Simulation summary

crystal, theory, result
Ti(0001)/hexagonal BN(0001) junction, r2SCAN+rVV10, closest atomic contact across the interface 2.21 Å; interface dipole Δ 1.67 eV
Cmcm ZrSi2(010) on Fm-3m BaS(100), r2SCAN+rVV10, closest atomic contact across the interface 2.69 Å
I4/mcm W2B(001) on Cmce BaB2Se6(001), r2SCAN+rVV10, closest atomic contact across the interface 2.46 Å; interface dipole Δ 0.78 eV
Pm-3m Sc3InN(110) on I-42d ZnGeAs2(110), r2SCAN+rVV10, closest atomic contact across the interface 2.60 Å; interface dipole Δ -1.86 eV
Ti₅Te₄(100)/LaCuO₂(112̄0) junction, r2SCAN+rVV10, closest atomic contact across the interface 1.88 Å; interface dipole Δ 1.88 eV
Ta₂GaC(0001)/cubic PbTiO₃(100) junction, r2SCAN+rVV10, closest atomic contact across the interface 2.03 Å; interface dipole Δ 1.33 eV
"BaAgP(101̄0)/Si(100) junction, lattice match 2", r2SCAN+rVV10, closest atomic contact across the interface 2.23 Å; interface dipole Δ -1.45 eV
Ni₂In₃(101̄0)/BaSb₂O₆(101̄2) junction, r2SCAN+rVV10, closest atomic contact across the interface 2.08 Å; interface dipole Δ -0.301 eV
"P4/mbm Ta3B2(100) on P42/mnm SnO2(100), fit 2", r2SCAN+rVV10, closest atomic contact across the interface 1.39 Å; interface dipole Δ -1.90 eV
Fm-3m Al(100) on Pm-3m BaSnO3(100), r2SCAN+rVV10, closest atomic contact across the interface 1.89 Å; interface dipole Δ 1.66 eV
In(110)/SrMg₂Bi₂(101̄1) junction, r2SCAN+rVV10, closest atomic contact across the interface 2.94 Å; interface dipole Δ 0.540 eV
Pt₂Si(112)/InGaP₂(112) [zincblende (110)] junction, r2SCAN+rVV10, closest atomic contact across the interface 2.34 Å; interface dipole Δ 0.73 eV
ZrB₂(112̄0)/PbSb₂O₆(101̄2) junction, r2SCAN+rVV10, closest atomic contact across the interface 1.44 Å; interface dipole Δ -0.87 eV
PdTe(101̄0)/BaAgP(101̄0) junction, r2SCAN+rVV10, closest atomic contact across the interface 2.36 Å; interface dipole Δ 1.24 eV
Fm-3m Al(111) on Fm-3m Rb2Se(111), r2SCAN+rVV10, closest atomic contact across the interface 2.72 Å; interface dipole Δ 3.29 eV
P42/mnm TiO2(100) on Fd-3m C(110), r2SCAN+rVV10, closest atomic contact across the interface 1.39 Å
P6422 TaSi2(0001) on P63mc CdSe(10-10), r2SCAN+rVV10, closest atomic contact across the interface 2.63 Å; interface dipole Δ -0.601 eV
RuAl(110)/SrP(101̄0) junction, r2SCAN+rVV10, closest atomic contact across the interface 2.36 Å; interface dipole Δ 2.34 eV
ScAl₃(111)/MgTiO₃(0001) junction, r2SCAN+rVV10, closest atomic contact across the interface 1.87 Å; interface dipole Δ 1.90 eV
PdHg(101)/LiH(100) junction, r2SCAN+rVV10, closest atomic contact across the interface 1.74 Å; interface dipole Δ 1.56 eV
Y₃TaO₇(010)/Cu₃TaS₄(100) junction, r2SCAN+rVV10, closest atomic contact across the interface 1.96 Å
WN(0001)/Ag₂O₃(010) junction, r2SCAN+rVV10, closest atomic contact across the interface 1.99 Å; interface dipole Δ -0.92 eV
Pt₂Ge₃(100)/CaBr₂(100) junction, r2SCAN+rVV10, closest atomic contact across the interface 2.52 Å
BeTe(100)/cubic C(100) junction, r2SCAN+rVV10, closest atomic contact across the interface 1.77 Å
ZrH₂(101)/LiF(100) junction, r2SCAN+rVV10, closest atomic contact across the interface 2.15 Å; interface dipole Δ 1.32 eV
"TiRu(110)/BaZrO₃(100) junction, lattice match 3", r2SCAN+rVV10, closest atomic contact across the interface 2.00 Å; interface dipole Δ 1.65 eV
CoSb₃(110)/CdZnTe₂(100) [zincblende (110)] junction, r2SCAN+rVV10, closest atomic contact across the interface 2.48 Å
PtSi(011)/AgAlTe₂(110) junction, r2SCAN+rVV10, closest atomic contact across the interface 2.45 Å; interface dipole Δ 0.39 eV
I4/mmm TiGa3(101) on P3121 Te(10-10), r2SCAN+rVV10, closest atomic contact across the interface 2.50 Å; interface dipole Δ 0.05 eV
Al(111)/ZrSe₂(0001) junction, r2SCAN+rVV10, closest atomic contact across the interface 2.64 Å; interface dipole Δ -1.17 eV
LiF(100)/Zn₂SnO₄(001) [spinel (100)] junction, r2SCAN+rVV10, closest atomic contact across the interface 2.00 Å
R-3m SrSn2As2(0001) on F-43m AlSb(111)B, r2SCAN+rVV10, closest atomic contact across the interface 2.48 Å; interface dipole Δ -0.282 eV